According to PBE+D4, ordered In0.5Ga0.5S (space group P-6m2, no. 187) has a conventional cell volume of 188.2 Å³ and a number of atoms in the cell of 8.